Simulation summary

* δ-SnAu: DFT (PBE) unit cell volume (4 atoms) 95.49 Å³
* rhombohedral ZnCdSeTe in R3m: PET-MAD-S 1.6 (machine-learned potential) unit cell volume (hexagonal axes) 344.0 Å³, number of atoms in the cell 12
* tetragonal NbTiBa2O6 in P4/mmm: DFT (PBE) unit cell volume (10 atoms) 136.0 Å³
* Li3SnBi2 in I41/amd: r2SCAN meta-GGA unit cell volume 568.1 Å³, number of formula units Z 4
* tetragonal ScZrSb in P4/nmm: HSEsol unit cell volume 129.5 Å³, number of atoms in the cell 6, volume per atom 21.58 Å³
* cubic Be3Co4B in Im-3m: r2SCAN meta-GGA unit cell volume 129.9 Å³, number of formula units Z 2
* hcp Al in P6_3/mmc: DFT (PBE) unit cell volume (2 atoms) 33.17 Å³
* monoclinic BiBa2SbO2Te3 in Cm: DFT (PBEsol) unit cell volume (18 atoms) 518.9 Å³